Calculations on Ag$_{2}$OF [Imma, no. 74] with r²SCAN yield an energy above hull (E$_{hull}$) of 73 meV/atom, an energy of cohesion of 2.95 eV per atom, a density of states at the Fermi level of 0.07 per eV per atom, an unenhanced Sommerfeld coefficient γ of 0.64 mJ/(mol K²) and a theoretical density of 7.45 g cm⁻³.
With r²SCAN, we obtain for Ca4PtSn3 [Pmm2] an energy above hull (E$_{hull}$) of 85 meV/atom, an energy of cohesion of 3.74 eV per atom, a density of states at the Fermi level of 0.56 per eV per atom, an unenhanced Sommerfeld coefficient γ of 10.48 mJ/(mol K²), a theoretical density of 5.11 g cm⁻³ and a SOC-corrected formation energy of -0.756 eV per atom.
With r²SCAN, we obtain for Fe$_{15}$Ni [Pm-3m, no. 221] an energy above hull (E$_{hull}$) of 0.0 meV/atom, an energy of cohesion of 4.69 eV per atom, a density of states at the Fermi level of 0.60 per eV per atom, an unenhanced Sommerfeld coefficient γ of 22.6 mJ/(mol K²) and a theoretical density of 8.00 g cm⁻³.
Calculations on ordered Sr$_{0.25}$Ca$_{0.75}$Mg [P4/mmm, no. 123] with r²SCAN yield an energy above hull (E$_{hull}$) of 35 meV/atom, an energy of cohesion of 1.93 eV per atom, a density of states at the Fermi level of 0.84 per eV per atom, an unenhanced Sommerfeld coefficient γ of 3.98 mJ/(mol K²) and a theoretical density of 1.94 g cm⁻³.
With r2SCAN+rVV10, we obtain for RbK2HfI8 [P2/m, #10] an energy above hull (E$_{hull}$) of 111 meV/atom, an energy of cohesion of 2.96 eV per atom, a density of states at the Fermi level of 0.07 per eV per atom, an unenhanced Sommerfeld coefficient γ of 2.2 mJ/(mol K²), a theoretical density of 4.01 g cm⁻³ and a SOC-corrected formation energy of -1.195 eV per atom.
Calculations on ScRh$_{4}$ZnAl$_{2}$ [P4/mmm, no. 123] with r²SCAN yield an energy above hull (E$_{hull}$) of 0.0 meV/atom, an energy of cohesion of 5.33 eV per atom, a density of states at the Fermi level of 0.18 per eV per atom, an unenhanced Sommerfeld coefficient γ of 3.36 mJ/(mol K²) and a theoretical density of 8.56 g cm⁻³.
Calculations on HoZn$_{3}$ [Pnma, no. 62] with r²SCAN yield an energy above hull (E$_{hull}$) of 0.0 meV/atom, a density of states at the Fermi level of 0.41 per eV per atom, an unenhanced Sommerfeld coefficient γ of 3.84 mJ/(mol K²) and a theoretical density of 8.47 g cm⁻³.
Calculations on γ-Au$_{5}$Zn$_{8}$ [I-43m, no. 217] with r²SCAN yield an energy above hull (E$_{hull}$) of 26 meV/atom, an energy of cohesion of 2.40 eV per atom, a density of states at the Fermi level of 0.12 per eV per atom, an unenhanced Sommerfeld coefficient γ of 3.8 mJ/(mol K²), a theoretical density of 12.44 g cm⁻³ and a SOC-corrected formation energy of -0.195 eV per atom.
Calculations on CaLa$_{2}$Si$_{6}$ [P6/mmm, no. 191] with r²SCAN yield an energy above hull (E$_{hull}$) of 51 meV/atom, an energy of cohesion of 4.78 eV per atom, a density of states at the Fermi level of 0.59 per eV per atom, an unenhanced Sommerfeld coefficient γ of 12.42 mJ/(mol K²) and a theoretical density of 4.21 g cm⁻³.
Calculations on W5N6 [P63/mcm] with r²SCAN yield an energy above hull (E$_{hull}$) of 10 meV/atom, an energy of cohesion of 6.74 eV per atom, a density of states at the Fermi level of 0.07 per eV per atom, an unenhanced Sommerfeld coefficient γ of 1.8 mJ/(mol K²), a theoretical density of 14.41 g cm⁻³ and a SOC-corrected formation energy of -0.482 eV per atom.
With r²SCAN, we obtain for CaRu$_{2}$GaC [Cmcm, no. 63] an energy above hull (E$_{hull}$) of 19 meV/atom, an energy of cohesion of 5.31 eV per atom, a density of states at the Fermi level of 0.64 per eV per atom, an unenhanced Sommerfeld coefficient γ of 7.55 mJ/(mol K²) and a theoretical density of 6.81 g cm⁻³.
Calculations on Ti$_{2}$TaPt$_{9}$ [P4/mmm, no. 123] with r²SCAN yield an energy above hull (E$_{hull}$) of 54 meV/atom, an energy of cohesion of 6.52 eV per atom, a density of states at the Fermi level of 0.61 per eV per atom, an unenhanced Sommerfeld coefficient γ of 17.2 mJ/(mol K²), a theoretical density of 18.41 g cm⁻³ and a SOC-corrected formation energy of -0.799 eV per atom.
With r²SCAN, we obtain for AuSc$_{6}$Se$_{3}$S$_{2}$ [C2/m, no. 12] an energy above hull (E$_{hull}$) of 46 meV/atom, an energy of cohesion of 5.17 eV per atom, a density of states at the Fermi level of 0.41 per eV per atom, an unenhanced Sommerfeld coefficient γ of 11.5 mJ/(mol K²), a theoretical density of 5.38 g cm⁻³ and a SOC-corrected formation energy of -1.761 eV per atom.
With r²SCAN, we obtain for L21 Co$_{2}$VGa an energy above hull (E$_{hull}$) of 0.0 meV/atom, an energy of cohesion of 4.56 eV per atom, a density of states at the Fermi level of 0.28 per eV per atom, an unenhanced Sommerfeld coefficient γ of 2.60 mJ/(mol K²) and a theoretical density of 8.47 g cm⁻³.
Calculations on NbPtGa [P6$_{3}$/mmc, no. 194] with r²SCAN yield an energy above hull (E$_{hull}$) of 84 meV/atom, an energy of cohesion of 5.62 eV per atom, a density of states at the Fermi level of 0.55 per eV per atom, an unenhanced Sommerfeld coefficient γ of 3.87 mJ/(mol K²), a theoretical density of 12.55 g cm⁻³ and a SOC-corrected formation energy of -0.629 eV per atom.
With r²SCAN, we obtain for Ba4Zn3In [I4/mmm] an energy above hull (E$_{hull}$) of 51 meV/atom, an energy of cohesion of 2.12 eV per atom, a density of states at the Fermi level of 0.72 per eV per atom, an unenhanced Sommerfeld coefficient γ of 13.60 mJ/(mol K²) and a theoretical density of 5.05 g cm⁻³.
With r2SCAN+rVV10, we obtain for La$_{3}$AsP$_{2}$ [I4/mmm, no. 139] an energy above hull (E$_{hull}$) of 5 meV/atom, an energy of cohesion of 5.63 eV per atom, a density of states at the Fermi level of 0.019 per eV per atom, an unenhanced Sommerfeld coefficient γ of 0.24 mJ/(mol K²) and a theoretical density of 5.42 g cm⁻³.
Calculations on TaNb$_{2}$WSe$_{8}$ [Imm2, no. 44] with r2SCAN+rVV10 yield an energy above hull (E$_{hull}$) of 14 meV/atom, an energy of cohesion of 5.20 eV per atom, a density of states at the Fermi level of 0.24 per eV per atom, an unenhanced Sommerfeld coefficient γ of 6.7 mJ/(mol K²), a theoretical density of 7.51 g cm⁻³ and a SOC-corrected formation energy of -0.875 eV per atom.
Calculations on Zr2Zn16Ga [R3m] with r²SCAN yield an energy above hull (E$_{hull}$) of 31 meV/atom, an energy of cohesion of 2.17 eV per atom, a density of states at the Fermi level of 0.22 per eV per atom, an unenhanced Sommerfeld coefficient γ of 9.7 mJ/(mol K²) and a theoretical density of 7.66 g cm⁻³.
With r²SCAN, we obtain for LaMgAg$_{4}$Al$_{2}$ [R-3m, no. 166] an energy above hull (E$_{hull}$) of 98 meV/atom, an energy of cohesion of 3.26 eV per atom, a density of states at the Fermi level of 0.49 per eV per atom, an unenhanced Sommerfeld coefficient γ of 9.20 mJ/(mol K²) and a theoretical density of 6.72 g cm⁻³.
With r²SCAN, we obtain for Nb$_{2}$RhAl$_{3}$ [P6$_{3}$/mmc, no. 194] an energy above hull (E$_{hull}$) of 0.0 meV/atom, an energy of cohesion of 5.52 eV per atom, a density of states at the Fermi level of 0.61 per eV per atom, an unenhanced Sommerfeld coefficient γ of 8.70 mJ/(mol K²) and a theoretical density of 6.64 g cm⁻³.
With r²SCAN, we obtain for MnPt6In [Fm-3m] an energy above hull (E$_{hull}$) of 22 meV/atom, an energy of cohesion of 5.42 eV per atom, a density of states at the Fermi level of 0.93 per eV per atom, an unenhanced Sommerfeld coefficient γ of 17.60 mJ/(mol K²), a theoretical density of 17.8 g cm⁻³ and a SOC-corrected formation energy of -0.424 eV per atom.
With r²SCAN, we obtain for Ca$_{4}$Ni$_{2}$RhC$_{5}$ [C2/m, no. 12] an energy above hull (E$_{hull}$) of 20 meV/atom, an energy of cohesion of 5.38 eV per atom, a density of states at the Fermi level of 0.21 per eV per atom, an unenhanced Sommerfeld coefficient γ of 5.9 mJ/(mol K²) and a theoretical density of 3.81 g cm⁻³.
Calculations on GaCr$_{2}$Te$_{4}$ [Fd-3m, no. 227] with r2SCAN+rVV10 yield an energy above hull (E$_{hull}$) of 31 meV/atom, an energy of cohesion of 3.35 eV per atom, a density of states at the Fermi level of 0.29 per eV per atom, an unenhanced Sommerfeld coefficient γ of 4.76 mJ/(mol K²), a theoretical density of 6.01 g cm⁻³ and a SOC-corrected formation energy of -0.405 eV per atom.